compound, space group, theory, result
C12H20MnN6O8S2, C2/m, r²SCAN+rVV10, unit cell volume (98 atoms) 1017 Å³
β-FeB, -, PBEsol, unit cell volume 62.47 Å³; number of formula units Z 4
Bi2O2Te, I4/mmm, r²SCAN+rVV10, cell volume V 200.3 Å³; number of formula units Z 2
V10MnCuSi4, I-42m, PET-MAD-S 1.6 (machine-learned potential), unit cell volume (32 atoms) 400.3 Å³
Mg2CdPt3Zn2, Immm, r²SCAN+rVV10, cell volume (16 atoms) 245.8 Å³
Ti3Fe3SiAs2, P-62m, PBE, unit-cell volume (Z = 1) 122.3 Å³
Bi2O2Se, I4/mmm, SevenNet-0 (machine-learned potential), unit cell volume 190.8 Å³; number of atoms in the cell 10; volume per atom 19.08 Å³
LiMg6GaO8, P4/mmm, PBEsol, cell volume V 148.1 Å³; number of formula units Z 1
LaAgGa2Al, I-4m2, PBEsol+U, volume of the conventional unit cell 198.8 Å³; number of atoms in the cell 10
IrV2O5, Pm, r²SCAN+U, cell volume V (80 atoms) 829.6 Å³
NbV2S3, R32, SCAN, volume of the conventional unit cell (hexagonal axes) 253.6 Å³; number of atoms in the cell 18; volume per atom 14.09 Å³
Ti4NbCu3, P4/mmm, MACE-MPA-0 (machine-learned potential), cell volume V 122.8 Å³; number of formula units Z 1
cubic SrF2, -, PBEsol, volume of the unit cell (Z = 4) 191.9 Å³
Cs2PbF6, Fm-3m, r²SCAN+rVV10, conventional cell volume 749.2 Å³; number of atoms in the cell 36; volume per atom 20.81 Å³
PbUSe3, Pnma, r²SCAN+rVV10, volume of the unit cell (20 atoms) 543.6 Å³
TaRu2Si, P4/mmm, BEEF-vdW, conventional cell volume 57.16 Å³; number of atoms in the cell 4